First-principles data

r²SCAN+rVV10 predicts that Cu2InSnSe4 in #121 has a resistivity × MFP, worst axis of 79.7 ×10⁻¹⁶ Ω m².
DFT-r2SCAN gives Au4GaAl in #123 a resistivity × MFP, worst axis of 15.3 ×10⁻¹⁶ Ω m².
DFT-r2SCAN gives Ca3Ni2Ge4 in #12 a resistivity × MFP, worst axis of 70.9 ×10⁻¹⁶ Ω m².
DFT-r2SCAN gives Ba4Cu11Te8S2 in #6 a resistivity × MFP, worst axis of 421 ×10⁻¹⁶ Ω m².
DFT-r2SCAN gives Mg6IrPt5 in #10 a resistivity × MFP, worst axis of 17.5 ×10⁻¹⁶ Ω m².
DFT-r2SCAN gives HfMo3Fe8 in #156 a resistivity × MFP, worst axis of 21.7 ×10⁻¹⁶ Ω m² and a degree of transport spin polarisation of -33 %.
DFT-r2SCAN predicts that Fe3InSnS2 in #166 has a resistivity × MFP, worst axis of 64.3 ×10⁻¹⁶ Ω m² and a degree of transport spin polarisation of 94 %.
r²SCAN+rVV10 predicts that BaAg2SbSe4 in #23 has a resistivity × MFP, worst axis of 300 ×10⁻¹⁶ Ω m².
DFT-r2SCAN gives Ti3MoGa2C2 in #156 a resistivity × MFP, worst axis of 82.8 ×10⁻¹⁶ Ω m².
DFT-r2SCAN predicts that Mg3ZrIn4 in #139 has a resistivity × MFP, worst axis of 18.3 ×10⁻¹⁶ Ω m².
DFT-r2SCAN gives PtZn8Ga2 in #12 a resistivity × MFP, worst axis of 20.5 ×10⁻¹⁶ Ω m².
DFT-r2SCAN predicts that YAgAu4Al2 in #166 has a resistivity × MFP, worst axis of 20.0 ×10⁻¹⁶ Ω m².